Calculated properties

formula & space group & theory & electronic DOS in a window of about ±0.4 eV centered on the Fermi energy [states/eV per atom] \\
\hline
Pb & Fm-3m & WC & 0.500 \\